KInP₂S₇ (C2, no. 5); DFT-r2SCAN (remark: has imaginary modes); min. phonon freq. (imag. as negative): -17 cm⁻¹; frequency of the highest phonon mode: 631 cm⁻¹; highest zone-center longitudinal optical phonon frequency: 631 cm⁻¹
BaAg₂SiTeSe₃ (Cm, no. 8); r2SCAN+rVV10 (remark: has imaginary modes); min. phonon freq. (imag. as negative): -11 cm⁻¹; frequency of the highest phonon mode: 428 cm⁻¹; highest zone-center longitudinal optical phonon frequency: 428 cm⁻¹
CoSb₂F₈ (C2/m, no. 12); r2SCAN+U+rVV10 (remark: has imaginary modes); min. phonon freq. (imag. as negative): -69 cm⁻¹; frequency of the highest phonon mode: 602 cm⁻¹; highest zone-center longitudinal optical phonon frequency: 602 cm⁻¹
Sr3CoSb2O9 (C2/m); r2SCAN+U (remark: has imaginary modes); min. phonon freq. (imag. as negative): -67 cm⁻¹; frequency of the highest phonon mode: 768 cm⁻¹
Li3Ta7O19 (P63/m); DFT-r2SCAN (remark: has imaginary modes); min. phonon freq. (imag. as negative): -209 cm⁻¹; frequency of the highest phonon mode: 999 cm⁻¹
lutetium ruthenium oxide LuRu₃O₉ (P2₁/m, no. 11); DFT-r2SCAN (remark: has imaginary modes); min. phonon freq. (imag. as negative): -106 cm⁻¹; frequency of the highest phonon mode: 798 cm⁻¹
beta′-NbRu; DFT-r2SCAN (remark: has imaginary modes); min. phonon freq. (imag. as negative): -158 cm⁻¹; frequency of the highest phonon mode: 239 cm⁻¹
FrV(PO₄)₂ (C2/m, no. 12); r2SCAN+U (remark: has imaginary modes); min. phonon freq. (imag. as negative): -56 cm⁻¹; frequency of the highest phonon mode: 1240 cm⁻¹; highest zone-center longitudinal optical phonon frequency: 1239 cm⁻¹